Calculated properties

| Formula | Space group | Theory | Remark | Result |
|---|---|---|---|---|
| CeReRuB6 | Imm2 | r2SCAN | - | unit-cell volume 181.8 Å³; number of atoms in the cell 18; volume per atom 10.10 Å³ |
| LaInGa | P3m1 | HSE06 | - | unit-cell volume 80.57 Å³; number of atoms in the cell 3 |
| ZnO (zinc(II) oxide) | I4/m | r2SCAN | - | unit-cell volume (16 atoms) 224.3 Å³; volume per atom 14.02 Å³ |
| R-phase BFO | - | r2SCAN+U+rVV10 | - | unit-cell volume (hexagonal axes, 30 atoms) 369.9 Å³; volume per atom 12.33 Å³ |
| ZnIn2SnAs4 | I-42m | r2SCAN+rVV10 | - | unit-cell volume 424.3 Å³; number of atoms in the cell 16 |
| HfGeSe | P4/nmm | PBEsol | - | unit-cell volume (Z = 2) 109.9 Å³ |
| PdCu4In | F-43m | r2SCAN | - | unit-cell volume (Z = 4) 324.2 Å³; volume per atom 13.51 Å³ |
| In4SeS | Amm2 | r2SCAN | - | unit-cell volume 309.9 Å³; number of formula units Z 2; volume per atom 25.83 Å³ |
| ZrMo3Fe3Ge6 | Cmm2 | PET-OMat-S (machine-learned potential) | not the ground state | unit-cell volume (Z = 2) 403.2 Å³ |
| NdAgO2 | R-3m | r2SCAN | - | unit-cell volume (hexagonal axes, Z = 3) 222.1 Å³ |
| ScCuS2 | P3m1 | PBEsol | - | unit-cell volume (Z = 1) 70.04 Å³ |
| cubic rubidium fluorosilicate | - | PBE | - | unit-cell volume 644.8 Å³; number of atoms in the cell 36; volume per atom 17.91 Å³ |
| rhombohedral graphite (carbon) | R-3m | SCAN+rVV10 | - | unit-cell volume (hexagonal axes, 6 atoms) 52.39 Å³; volume per atom 8.732 Å³ |
| Ru (ruthenium metal) | R-3m | GFN1-xTB (tight binding) | - | unit-cell volume (hexagonal axes) 126.8 Å³; number of atoms in the cell 9 |
| HfZrNbN3 | I4mm | PBEsol | - | unit-cell volume 134.8 Å³; number of atoms in the cell 12 |
| Ag3ClBr2 | P-3m1 | SevenNet-0 (machine-learned potential) | - | unit-cell volume 145.0 Å³; number of atoms in the cell 6 |
| Sr4PdAu3 | Pmm2 | r2SCAN | - | unit-cell volume (8 atoms) 231.7 Å³ |
| ThNi3 | Cmcm | r2SCAN+rVV10 | - | unit-cell volume (Z = 4) 244.5 Å³; volume per atom 15.28 Å³ |
| LiGaGeO4 | Imma | HSE06 | - | unit-cell volume (28 atoms) 275.2 Å³; volume per atom 9.830 Å³ |
| CaInAsO | P6_3mc | MS-PBEl | - | unit-cell volume 176.2 Å³; number of formula units Z 2 |
| ZrTiRh4Sn2 | P4/mmm | r2SCAN | - | unit-cell volume (8 atoms) 129.8 Å³; volume per atom 16.22 Å³ |
| In3Na5O4 | I4/mmm | MACE-MPA-0 (machine-learned potential) | - | unit-cell volume (Z = 2) 416.8 Å³ |
| Ca5Nb3O12 | P-1 | r2SCAN | - | unit-cell volume (20 atoms) 251.8 Å³; volume per atom 12.59 Å³ |
| ZrGeF6 | Cmme | r2SCAN+rVV10 | - | unit-cell volume 423.0 Å³; number of formula units Z 4 |
| TiTa8AlC6 | P-6m2 | r2SCAN | doubtful | unit-cell volume 207.3 Å³; number of formula units Z 1 |
| YGaAl2N4 | P3m1 | rSCAN | - | unit-cell volume 99.53 Å³; number of formula units Z 1 |
| ZnCoPdO4 | Imma | r2SCAN | - | unit-cell volume (28 atoms) 293.4 Å³; volume per atom 10.48 Å³ |
| RuCoGaAl | P4mm | PBE | - | unit-cell volume 51.24 Å³; number of formula units Z 1 |
| Ba3MgNb2O9 (barium magnesium niobate) | P-3m1 | HSE06+D3 | - | unit-cell volume (15 atoms) 198.2 Å³ |
| CsBa2Br5 | P2_1/c | r2SCAN+rVV10 | - | unit-cell volume (Z = 4) 1176 Å³ |
| CaFe2HfO6 | R3 | r2SCAN | not the ground state | unit-cell volume (hexagonal axes) 349.1 Å³; number of formula units Z 3; volume per atom 11.64 Å³ |
| Hf3TaSe8 | R-3m | r2SCAN+D3(BJ) | - | unit-cell volume (hexagonal axes) 890.9 Å³; number of atoms in the cell 36 |